DFT results

compound, theory, remark, saddle-point energy on oxide with the helper molecule [eV]
"HF with formic acid, 175 °C, 3000 Pa", B3LYP-D3(BJ), "the pressure is the additive's, beside 1,000 Pa of HF", 0.23